DFT results

SnCa6O8 (Fm-3m), O monovacancy, 24e site (0.22, 0, 0) by r2SCAN with HSE06 band edges (remark: further charges may be stable) => ZPL position for hole capture by a center of charge +1 2.46 eV, average vibrational quantum for hole capture by a center of charge +1 47 meV
NbCrBa2O6 (Fm-3m) by r2SCAN+U (remark: without LO-TO splitting) => top zone-centre optical mode 768 cm⁻¹
Cr2CuO5 (C2/c) by r2SCAN+U => second-order elastic constant C44 86.8 GPa, second-order elastic constant C55 86.4 GPa, second-order elastic constant C66 81.0 GPa, second-order elastic constant C15 -12.4 GPa, second-order elastic constant C25 -12.2 GPa, second-order elastic constant C35 -25.5 GPa
K2Ce2PuS6 (C2/m) by r2SCAN+rVV10 => Vzz at the K nucleus -1.34 ×10²¹ V/m², η of the EFG at K 0.04, size of the K NMR quadrupolar coupling CQ 1.95 MHz, highest K NQR frequency 0.974 MHz
Re3VN2 (P-6m2) by r2SCAN meta-GGA => formation enthalpy -0.53 eV atom⁻¹
Sr7Zr(BO3)6 (R-3), at 300 K by r2SCAN meta-GGA => Λ_median of heat-carrying phonons 10 nm, median group velocity vg of the heat carriers 2.5 km/s, median τph (heat carriers) 4.0 ps
Cd2RbCsP2 (P4mm), ε_biax = +1.6% in the (001) plane, all other strains zero by PBEsol0+SOC => calculated minimum vertical band gap 1.759 eV, ΔE vs. the undeformed cell 3.611 meV atom⁻¹, mean biaxial stress (tension positive) 1.246 GPa
Al2GaInAu4S8 (Amm2) by HSE06 hybrid DFT => formation enthalpy -0.52 eV atom⁻¹
Ca4N2S (Cmcm) by r2SCAN shifted to the HSE06 gap => calculated absorption onset relative to the band gap 0.22 eV, direct absorption onset at α = 10 μm⁻¹ 2.72 eV, α_dir(589 nm) 0.89 per μm, maximum theoretical PV efficiency for a 0.5-micrometer-thick absorber (direct absorption only) 17.1 %
ZnAu3Mg2 (P4/mmm) by r2SCAN meta-GGA => Fermi-level density of states 0.25 per eV per atom
Cu2HgSiSeTe3 (Cm), -1.2% uniaxial strain along [100] by HSE06 hybrid DFT => calculated band gap 0.86 eV
(100)-oriented Al4Cu3Co surface (P4/mmm), outermost layer Al (out of 4 Al), subsurface CoCu3 and, on the other side, outermost layer 3 Al (out of 4 Al), subsurface CoCu3 by r2SCAN meta-GGA => surface energy γ̄ (mean of top and bottom surfaces) 1.90 J/m^2, mean direction-averaged surface stress (tensile positive) 2.8 N/m